Formula  Space group  System  Functional  Lowest optical phonon at the zone centre (negative if imaginary) [cm⁻¹]
CuAl2-type In2Cu  I4/mcm  +3% shear strain between [001] and [100]  r2SCAN  69.06